crystal	symmetry	case	functional	remark	result
Cs2LiGdI6	Fm-3m	-	r2SCAN+rVV10	-	closest Li–I contact distance 2.93 angstrom; closest Gd–I contact distance 3.02 angstrom; closest Cs–I contact distance 4.21 angstrom
Ga₆Fe₆Mn	Immm, No. 71	-	DFT (r2SCAN)	-	density ρ 7.53 g/cm3; decomposition energy (negative if stable) -11 meV per atom; E_coh 3.86 eV per atom; N(E_F) 0.33 per eV per atom
Cd₅Mg₂STe₆	R3m, No. 160	ε_biax = +2.4% in the (0001) plane	DFT (r2SCAN)	-	frequency of the lowest Γ-point optical mode (negative values denote imaginary frequencies) 18.02 cm^-1
CdAu₅Si	P4/mmm, No. 123	start: r²SCAN	G0W0@r2SCAN	-	τ_e at 2 eV (G₀W₀) 13.6 fs; inelastic mean free path of electrons at 2 eV from one-shot GW 15.7 nm; hot-hole lifetime at 2 eV (G0W0) 15.3 fs; hot-hole inelastic mean free path λ_h at 2 eV from one-shot GW 13.6 nm; inelastic mean free path of electrons at 5 eV from one-shot GW 2.9 nm
BiTi₂TaP₆O₂₄	R3, No. 146	-	r2SCANh	-	E_form -2.5 eV per atom
ScK₂HBr₆	P1̄, No. 2	-	r2SCAN+rVV10	-	electron density-of-states effective mass 10 m_0; effective density of states in the conduction band at 300 K 8.3e+20 cm^-3; energy offset of the second conduction band from the first 0.03 eV; hole effective mass 3.6 m_0; effective hole mass for density of states calculations 7.3 m_0; effective density of states in the valence band at 300 K 4.9e+20 cm^-3
NbScSi	I4/mmm, No. 139	-	BEEF-vdW	-	DOS within ~0.4 eV of E_F 0.893 states/eV per atom
CdSeHBr	C2/m, No. 12	-	r2SCAN+rVV10	elastically unstable	elastic stiffness C11 19.6 GPa; elastic stiffness C12 2.5 GPa; elastic stiffness C13 6.6 GPa; elastic stiffness C22 36.1 GPa; elastic stiffness C23 7.3 GPa; elastic stiffness C33 17.7 GPa
HfCr3Ge2	P63/mmc	-	DFT (r2SCAN)	-	⟨q_Bader⟩(Hf) 1.55 e; ⟨q_Bader⟩(Cr) 0.34 e; ⟨q_Bader⟩(Ge) -1.28 e
Mn₂YBaO₅	P4/nmm, No. 129	-	r2SCAN+U	-	density of states at the Fermi level 0.070 per eV per atom
Hf2MoPt	P4/mmm	-	hybrid DFT (HSE06)	without LO-TO splitting	highest Γ-point phonon frequency 204 cm^-1
TiK₂S₃	C2/c, No. 15	-	DFT (r2SCAN)	-	magnetic moment 0.0 μB per atom
Ir₄TiY₂Si₃	P4̄m2, No. 115	-	DFT (r2SCAN)	-	DOS at E_F with SOC 0.45 per eV per atom; cohesion energy calculated with SO coupling 6.36 eV per atom
Ga₃Pd₂RuMg₃	P6̄2m, No. 189	-	DFT (r2SCAN)	-	mean atomic volume 16 Å³/atom
Ga₂AsSb(110) with a Nb₃Ga₂ overlayer	-	-	DFT (r2SCAN)	-	interfacial energy 1.05 J/m^2
Pd₂MgBa	Pmmn, No. 59	-	DFT (r2SCAN)	-	energy width ΔE of the hyperbolic window 0.00 eV; mean imaginary part of the interband dielectric function from 800 to 2500 nm 24